Computed values

According to HSE06, spinel MnSc2S4 (temperature: 300) (remark: without scattering by spins) has a HSE06 BTE lattice thermal conductivity κL in the best-conducting direction at 300 K of 9.59 W m⁻¹ K⁻¹, an average isotopically pure lattice thermal conductivity at 300 K (BTE, HSE06) of 9.61 W m⁻¹ K⁻¹, a κL along a at 300 K (HSE06, BTE) of 9.59 W m⁻¹ K⁻¹, a κL along b at 300 K (BTE, HSE06) of 9.59 W m⁻¹ K⁻¹ and a lattice thermal conductivity along the c axis at 300 K (BTE, HSE06) of 9.59 W m⁻¹ K⁻¹.
According to HSE06, 4H-zinc monosulfide has a HSE06 BTE lattice thermal conductivity κL in the best-conducting direction at 300 K of 31.18 W m⁻¹ K⁻¹.
According to HSE06, monoclinic Ca2V3O8 (space group No. 12) (temperature: 300) (remark: without scattering by spins, k-mesh untested) has a HSE06 BTE lattice thermal conductivity κL in the best-conducting direction at 300 K of 5.71 W m⁻¹ K⁻¹, an average isotopically pure lattice thermal conductivity at 300 K (BTE, HSE06) of 5.13 W m⁻¹ K⁻¹, a κL along a at 300 K (HSE06, BTE) of 4.98 W m⁻¹ K⁻¹, a κL along b at 300 K (BTE, HSE06) of 4.72 W m⁻¹ K⁻¹ and a lattice thermal conductivity along the c axis at 300 K (BTE, HSE06) of 5.69 W m⁻¹ K⁻¹.
According to HSE06, alpha-Ga4GeO8 (space group C2/m) has a HSE06 BTE lattice thermal conductivity κL in the best-conducting direction at 300 K of 22.12 W m⁻¹ K⁻¹ and a HSE06 gain in phonon thermal conductivity at 300 K on removing isotope scattering of 1.21 %.
At the HSE06 level, stannite CuZn2InS4 (space group I-42m) shows a HSE06 BTE lattice thermal conductivity κL in the best-conducting direction at 300 K of 13.53 W m⁻¹ K⁻¹.